An O self-interstitial (O_i) in takedaite (tricalcium diborate) (growth conditions giving the lowest defect formation energy) was studied in r2SCAN with HSE06 band edges, where its formation energy in the +1 charge state with the Fermi level at the valence band maximum equals 1.87 eV, its formation energy in the 0 charge state with the Fermi level at the valence band maximum equals 2.63 eV, its formation energy in the -1 charge state with the Fermi level at the valence band maximum equals 5.33 eV and its formation energy in the -2 charge state with the Fermi level at the valence band maximum equals 8.19 eV.
Within revPBE+D3, dimolybdenum trisulfide (P2_1/m) is found to have an enthalpy of formation of -0.8 eV atom⁻¹. In experiments on it, the formation enthalpy is -406.7 kJ/mol (monoclinic, 298 K).
Within PBEsol+DMFT at 600 K with a fixed double counting, GaCr3 (Pm-3n) (double counting: fixed, bands: pbesol, kelvin: 600) is found to have a share of the density of states projected onto magnetic ions at the poorer gap edge in dynamical mean-field theory (0 if there is no gap or a wide band sets it) of 0.00 %.
PuH2Cl (R-3m) was studied in r2SCAN+rVV10, where its second-order elastic constant C11 equals 131 GPa, its second-order elastic constant C12 equals 30.2 GPa, its second-order elastic constant C13 equals 9.7 GPa, its second-order elastic constant C33 equals 42.2 GPa, its second-order elastic constant C44 equals 10.9 GPa and its second-order elastic constant C14 equals -3.0 GPa.
MoWTe2Se2 (P-6m2) was studied in rev-vdW-DF2, where its magnetic moment per atom equals 0.0 μB/atom.
AuPd3Ba2Sb4 (P-4m2) was studied in r2SCAN+rVV10, where its 450 nm reflectance equals 37 %, its 550 nm reflectance equals 37 %, its 633 nm reflectance equals 47 % and its 650 nm reflectance equals 48 %.
Within hybrid DFT (HSE06), RbSb (P2_12_12_1) is found to have a calculated band gap of 1.1 eV. Measurements on it find a band gap of 0.88 eV.
a tetragonal AlGaAs2(001) [zincblende (100)]/tetragonal AgAuF4(100) stack was studied in r2SCAN+rVV10 with HSE06 band edges, where its valence-band offset (AlGaAs2 minus AgAuF4) equals 1.60 eV.
RhNiCoTa (Pmmm) was studied in DFT (r2SCAN), where its average volume per atom equals 13 Å^3/atom.
Within DFT (r2SCAN), Ni7Mg2Ca3 (R-3m) is found to have a colour parameter L* of 80, a CIELAB a* of -1, a CIELAB b* of 10 and a metric chroma C*ab of 10.
the interface between AlO1.09N0.27 and 4H-SiC was studied in r2SCAN with hybrid band edges (remark: a learned potential made the glass; this method failed a lab check: barrier for electrons), where its conduction-edge offset (barrier for electrons) equals 0.605 eV.
Within r2SCAN+rVV10 with HSE06 band edges, a film of fcc Pd(111) on tetragonal CdAs2(110) (remark: this method failed a lab check: a barrier's change between two metals on one substrate) is found to have a Schottky barrier to the conduction band of 0.208 eV and a Schottky barrier to the valence band of 0.701 eV.